Calculated properties

Formula	Space group	Theory	Result
Sc3ZrCo	C2/m	DFT-r2SCAN	cell volume V 415.4 Å³; number of atoms in the cell 20; volume per atom 20.77 Å³
Cs2GaCl5	I4mm	PET-OMat-S (machine-learned potential)	volume of the unit cell 589.3 Å³; number of formula units Z 2
La2MgTe3Se	Pnma	DFT-HSE06	unit cell volume 1047 Å³; number of atoms in the cell 28
MgYAuCd	F-43m	DFT-PBE	unit cell volume 350.5 Å³; number of formula units Z 4; volume per atom 21.91 Å³
PdSiSe3	C2/m	DFT-r2SCAN	unit cell volume 512.0 Å³; number of formula units Z 4; volume per atom 25.60 Å³
Mg3Zn2O5	Immm	DFT-PBEsol	cell volume V 190.1 Å³; number of atoms in the cell 20
LiCd2GaO4	Pc	DFT-r2SCAN	cell volume V (16 atoms) 212.2 Å³
CsZn2BO3Cl2	R32	DFT-r2SCAN	unit cell volume (hexagonal axes) 624.4 Å³; number of atoms in the cell 27